DFT results

Formula, Symmetry, Theory, Remark, Result
PuAl2 intermetallic, P6/mmm, SevenNet-l3i5 (machine-learned potential), not the ground state, volume of the conventional unit cell (3 atoms) 62.47 Å³
Mn2Al3 intermetallic, I4/mmm, PET-OMat-S (machine-learned potential), -, conventional cell volume (Z = 2) 131.1 Å³; volume per atom 13.11 Å³
Sc2ZrCu intermetallic, P4/mmm, DFT (r2SCAN), -, unit-cell volume 81.64 Å³; number of atoms in the cell 4
zinc-blende gallium(III) nitride, -, RPBE+D4, -, cell volume V 89.94 Å³; number of formula units Z 4; volume per atom 11.24 Å³
thorium(IV) nitride, R-3m, DFT (PBEsol), -, "unit cell volume (hexagonal axes, Z = 3) 346.2 Å³"
Nb3W2Mo2 intermetallic, Fmm2, DFT (PBEsol), -, unit-cell volume (Z = 4) 455.4 Å³; volume per atom 16.26 Å³
α-magnesium sesquicarbide, -, PET-MAD-S 1.6 (machine-learned potential), -, conventional cell volume 126.2 Å³; number of atoms in the cell 10
MoNa3O3F3, R3, DFT (LDA), -, "volume of the conventional unit cell (hexagonal axes, 30 atoms) 367.6 Å³"
Ti3Ni2Si (titanium nickel silicide), Fd-3m, DFT (PBEsol), -, cell volume 1290 Å³; number of atoms in the cell 96
ordered Mg0.875Cd0.125CuP, Pm, DFT (r2SCAN), -, conventional cell volume 356.9 Å³; number of atoms in the cell 24
TiAg4Al, Cmmm, EAM (force field), -, unit-cell volume (Z = 2) 212.0 Å³
Yb2AlTaO6, P21/c, hybrid DFT (HSE06), -, cell volume V (20 atoms) 225.2 Å³
Ni2Mn3WP6O24, P1, r2SCAN+U, -, cell volume 440.3 Å³; number of formula units Z 1
CuHg2AlTe4, Pmn21, r2SCAN+rVV10, -, cell volume (16 atoms) 489.8 Å³
Zn2CdO3 (zinc cadmium oxide), Cmc21, r2SCAN+SOC, -, unit cell volume 314.3 Å³; number of atoms in the cell 24; volume per atom 13.10 Å³
Ca2HfZrO6 (calcium hafnium zirconium oxide), R3, DFT (r2SCAN), -, unit cell volume (hexagonal axes) 393.3 Å³; number of formula units Z 3
CsPSSe2, Immm, DFT (PBEsol), -, unit-cell volume 636.6 Å³; number of formula units Z 4
Cs2KYH6, Fm-3m, DFT (r2SCAN), -, unit cell volume 894.4 Å³; number of formula units Z 4; volume per atom 22.36 Å³
Ta2K3AsSe11, Cc, BEEF-vdW, -, conventional cell volume (68 atoms) 2063 Å³
NdPd4H4 (neodymium palladium hydride), I4/m, r2SCAN+rVV10, -, unit-cell volume (18 atoms) 199.4 Å³
Al2Hf8C3N3, P3m1, PET-OMat-S (machine-learned potential), -, unit cell volume 227.6 Å³; number of formula units Z 1; volume per atom 14.23 Å³
CoSnF6 (cobalt tin fluoride), R-3, hybrid DFT (HSE06), -, "unit cell volume (hexagonal axes, 24 atoms) 350.0 Å³; volume per atom 14.58 Å³"
ZnCd5S4Te2, P3m1, Stillinger-Weber (force field), -, volume of the unit cell (Z = 1) 318.0 Å³
Tl2PdBrCl5, I4mm, DFT (PBEsol), -, volume of the unit cell (18 atoms) 458.4 Å³